DFT-r2SCAN predicts that Ag8Al7TcF32 (space group P-1) has a cell volume V (48 atoms) of 600.0 Å³. DFT-PBEsol gives CaMgO4 (space group P21/c) a cell volume V (Z = 2) of 132.3 Å³. DFT-r2SCAN predicts that CrNi2Ir (space group P4/mmm) has a cell volume V of 47.92 Å³, a number of atoms in the cell of 4 and a volume per atom of 11.98 Å³. DFT-r2SCAN predicts that tetragonal Zn2Mg2SiN4 (space group I-42m) has a cell volume V (18 atoms) of 203.2 Å³.